DFT results

Ti3ZrN2 [Imma] by r²SCAN -> longest distance from Zr to its first shell of neighbours 2.237 Å